1. MgCoS2 in I-42d: r²SCAN volume of the unit cell 327.2 Å³, number of atoms in the cell 16, volume per atom 20.45 Å³
2. monoclinic yttrium silver gold sulfide Y2AgAuS4 in Pm, monoclinic: r²SCAN+D3(BJ) unit cell volume (Z = 1) 184.3 Å³
3. hexagonal BeSiP2 in P-6m2, hexagonal: rev-vdW-DF2 volume of the conventional unit cell (Z = 1) 65.93 Å³
4. monoclinic HgMgZn2SeTe3 in Pm, monoclinic: r²SCAN+D4+SOC unit-cell volume (8 atoms) 235.1 Å³
5. trigonal cobalt nickel silicide Co2NiSi6 in P-3m1, trigonal: GGA-PBEsol unit cell volume 113.2 Å³, number of atoms in the cell 9
6. orthorhombic potassium copper niobium sulfide K2CuNbS4 in Fddd, orthorhombic: GGA-PBEsol cell volume V 1631 Å³, number of atoms in the cell 64, volume per atom 25.49 Å³
7. Cu3Al in P63/mmc: GGA-PBEsol unit cell volume 96.64 Å³, number of atoms in the cell 8
8. orthorhombic cobalt nickel arsenide CoNiAs in Pnma, orthorhombic: r²SCAN volume of the unit cell (Z = 4) 143.8 Å³
9. Zn4Sb2S7 in Cm: r²SCAN+rVV10 unit cell volume 595.1 Å³, number of atoms in the cell 26
10. tetragonal La4As2O in I4/mmm, tetragonal: r²SCAN+rVV10 unit cell volume (14 atoms) 363.9 Å³
11. monoclinic BaSrBi10 intermetallic in C2/m, monoclinic: PET-OMat-S (machine-learned potential) (remark: doubtful: it relaxed to a cell whose proportions differ from the given one's by over 8%) volume of the conventional unit cell 831.5 Å³, number of formula units Z 2
12. monoclinic ScB3N4 in Cm, monoclinic: rev-vdW-DF2 conventional cell volume 144.6 Å³, number of formula units Z 2
13. tetragonal calcium hafnium ruthenium oxide Ca2HfRuO6 in I4/m, tetragonal: GGA-PBEsol volume of the conventional unit cell 239.9 Å³, number of atoms in the cell 20
14. Zr3Hf3Ge2Si in P-62m: PET-OMat-S (machine-learned potential) cell volume (Z = 1) 177.9 Å³
15. tetragonal lead tin oxide Pb3Sn2O7 in I4/mmm, tetragonal: GGA-PBEsol unit cell volume 346.2 Å³, number of formula units Z 2
16. monoclinic Sr4Mg4GaSiSn2 in Pm, monoclinic: r²SCAN+rVV10 unit cell volume (12 atoms) 338.5 Å³, volume per atom 28.21 Å³